First-principles data

Calculations on Pt6NiFe in P4/mmm with r2SCAN yield an interband ε2 at 3 eV of 13 and an interband ε2 at 5 eV of 5.1.